Within PET-OMAD-S+D3(BJ) (machine-learned potential), 15R-zinc sulfide (#160) is found to have a cell volume (hexagonal axes) of 560.4 Å³, a number of atoms in the cell of 30 and a volume per atom of 18.68 Å³. Within r²SCAN, fergusonite lutetium tantalate (#15) is found to have a unit cell volume of 283.9 Å³, a number of atoms in the cell of 24 and a volume per atom of 11.83 Å³. Ca2PdZnP2 (P-6m2) was studied in SCAN, where its conventional cell volume (6 atoms) equals 119.7 Å³. Within r²SCAN, trigonal strontium magnesium tantalate (#164) is found to have a unit cell volume (15 atoms) of 192.6 Å³ and a volume per atom of 12.84 Å³.